Calculated properties

1T-SnSe2 in P-3m1, carriers: holes by PBEsol, with HSE06's band energies → mobility of holes along the most favourable axis, computed using full matrix elements 56 cm² V⁻¹ s⁻¹, ab-plane hole mobility μ_h for tetragonal, trigonal or hexagonal symmetry 17 cm² V⁻¹ s⁻¹, μ_h along c (tetragonal, trigonal or hexagonal) 56 cm² V⁻¹ s⁻¹, hole mobility weighted by the density-of-states effective mass to the power 3/2 180 cm² V⁻¹ s⁻¹, hole transport relaxation time τ_h 12 fs, magnitude of the Seebeck coefficient at a hole concentration of 10¹⁸ cm⁻³ in that model 580 μV/K
thortveitite (Sc2Si2O7) in C2/m, carriers: holes by PBEsol, with HSE06's band energies → mobility of holes along the most favourable axis, computed using full matrix elements 6 cm² V⁻¹ s⁻¹, hole mobility weighted by the density-of-states effective mass to the power 3/2 39 cm² V⁻¹ s⁻¹, hole transport relaxation time τ_h 6 fs, magnitude of the Seebeck coefficient at a hole concentration of 10¹⁸ cm⁻³ in that model 650 μV/K, acoustic-phonon share of the inverse hole mobility 1/μ_h (nearest 5%) 5 %, hole DOS effective mass from the HSE06 band structure 5.61 m₀